Formula  Symmetry  Case  Method  Remark  Result
CuLa3Ge3  Imm2  -  r²SCAN  -  number of 5d electrons per lanthanum atom in filled states 2.1; barycentre of the filled part of the La 5d band referenced to the Fermi energy -1.89 eV; number of 4f electrons per lanthanum atom in filled states 0.1; barycentre of the filled part of the La 4f band referenced to the Fermi energy -1.52 eV; number of 3d electrons per copper atom in filled states 9.7; barycentre of the filled part of the Cu 3d band referenced to the Fermi energy -3.31 eV
ScYLi2Se4  P2/m  -  r²SCAN  -  hole effective mass at 2° from the normal to the bc plane 0.51 mₑ; m_h at 2° to [001] 1.1 mₑ; hole mass along the b-axis 1.2 mₑ
CaSrOTe  P4/nmm  -  r²SCAN  -  E_hull 97 meV/atom; cohesive energy (E_coh) 4.78 eV/atom; ρ 4.50 g/cm³; formation enthalpy with spin-orbit coupling -2.529 eV/atom
In2Ni2BiSb  P-4m2  -  PET-OMat-S (machine-learned potential)  -  atomic volume 21.5 Å3/atom
Ga5Ta6  P6_3/mmc  -  r²SCAN  -  stiffness matrix element C11 278 GPa; stiffness matrix element C12 128 GPa; stiffness matrix element C13 111 GPa; stiffness matrix element C33 334 GPa; stiffness matrix element C44 104 GPa
HfS3  P2_1/m  Bi replacing S (Bi_S) (site 3 of 3), substituted fraction x = 1/24  r2SCAN+D3(BJ)  -  substitution energy E_sub 4.53 eV
VPd3  P63/mmc  -  r²SCAN  -  magnitude of C_Q(Pd) 70.0 MHz; max. NQR freq. (Pd) 20.5 MHz
MoRuCo4  F-43m  -  PBEsol  doubtful  total magnetic moment per atom 0.92 μB per atom